Computed values

Within LDA, NbTaCN (P63mc) is found to have a unit-cell volume (Z = 2) of 86.45 Å³.